Simulation summary

r2SCAN run on MgCoSn (P4/nmm) (remark: doubtful) finished: unit cell volume = 110.6 Å³, number of atoms in the cell = 6, volume per atom = 18.43 Å³
PBEsol run on Li₂InAlS₄ (I4̄2m) finished: unit cell volume = 331.6 Å³, number of atoms in the cell = 16
HSE06+D3(BJ) run on PSeBr (R3m) finished: unit cell volume (hexagonal axes, Z = 3) = 204.1 Å³
r2SCAN run on VRhZn (P4/nmm) finished: unit cell volume = 80.29 Å³, number of atoms in the cell = 6
r²SCAN+rVV10 run on Ag2NbO3 (R-3) finished: unit cell volume (hexagonal axes) = 1037 Å³, number of formula units Z = 12, volume per atom = 14.40 Å³
r²SCAN+rVV10 run on Ca₆PtBi₂ (P6̄2m) finished: unit cell volume = 271.4 Å³, number of formula units Z = 1
PET-OMAD-S (machine-learned potential) run on V₅Ru (Cmmm) finished: unit cell volume (Z = 2) = 154.9 Å³
r²SCAN+rVV10 run on ordered Sn₀.₅Ge₀.₅ (C2/m) finished: unit cell volume = 453.5 Å³, number of atoms in the cell = 16, volume per atom = 28.35 Å³
OFR2 run on HfTiNbN3 (I4mm) finished: unit cell volume = 127.5 Å³, number of atoms in the cell = 12, volume per atom = 10.62 Å³
HSE06 run on CsY2Br7 (Cmmm) finished: unit cell volume = 730.1 Å³, number of formula units Z = 2
PBE run on PbTi2SnO6 (Fm-3m) finished: unit cell volume (Z = 4) = 495.6 Å³
r2SCAN run on ordered Sn₀.₅Si₀.₅O₂ (Cmmm) finished: unit cell volume = 118.3 Å³, number of atoms in the cell = 12
LDA run on Ni₃CuAl₄ (Cmmm) finished: unit cell volume (Z = 2) = 184.3 Å³
r²SCAN+rVV10 run on In₃BiSe (P2₁/m) finished: unit cell volume (Z = 2) = 299.6 Å³
r2SCAN run on In5AlO4 (P-3m1) finished: unit cell volume (80 atoms) = 1319 Å³, volume per atom = 16.49 Å³
RPBE run on fergusonite samarium niobate finished: unit cell volume = 331.7 Å³, number of atoms in the cell = 24, volume per atom = 13.82 Å³
MACE-MPA-0+D3(BJ) (machine-learned potential) run on BaHfP2O8 (P-3m1) finished: unit cell volume = 182.9 Å³, number of atoms in the cell = 12
vdW-DF-cx run on Ba₄SbTe₂I (I4/mmm) finished: unit cell volume (Z = 2) = 683.9 Å³
PBEsol run on Co₈NiPt (P3m1) finished: unit cell volume = 110.3 Å³, number of formula units Z = 1, volume per atom = 11.03 Å³
PBEsol run on Y2Sc2In3N7 (Imm2) finished: unit cell volume (Z = 2) = 355.6 Å³
PET-MAD-S 1.6 (machine-learned potential) run on barium triselenide (P4̄2₁m) finished: unit cell volume = 230.5 Å³, number of formula units Z = 2
SCAN run on scandium oxide (Pbcn) finished: unit cell volume = 226.6 Å³, number of formula units Z = 4, volume per atom = 11.33 Å³
r2SCAN run on Cs₃RbPb₄ (Cc) finished: unit cell volume = 1601 Å³, number of formula units Z = 4, volume per atom = 50.04 Å³
r2SCAN run on Sc₆GaP₂S₃ (C2/m) finished: unit cell volume = 447.8 Å³, number of formula units Z = 2
r²SCAN+rVV10 run on C₆H₅O₄N₂F (P2₁/c) finished: unit cell volume (72 atoms) = 671.0 Å³
r2SCAN run on Y₂TaNbO₈ (P1̄) finished: unit cell volume = 157.4 Å³, number of formula units Z = 1, volume per atom = 13.12 Å³
r2SCAN run on zinc-blende InSb (F-43m) finished: unit cell volume (8 atoms) = 282.1 Å³, volume per atom = 35.26 Å³
r²SCAN+D3(BJ)-ATM run on Ta₂MoS₅Se (Cm) finished: unit cell volume = 350.6 Å³, number of atoms in the cell = 18
AM05 run on Hf2ZrGeO8 (I-4) finished: unit cell volume = 256.8 Å³, number of atoms in the cell = 24, volume per atom = 10.70 Å³
LDA run on Ge₂BiGaS₅ (P3m1) finished: unit cell volume = 178.5 Å³, number of atoms in the cell = 9
r²SCAN+D4 run on Ac₄Ir₂Cl (R3̄m) finished: unit cell volume (hexagonal axes, 21 atoms) = 714.0 Å³, volume per atom = 34.00 Å³
PBEsol run on Ag₂SnSTe₂ (Cmc2₁) finished: unit cell volume (Z = 4) = 697.8 Å³, volume per atom = 29.08 Å³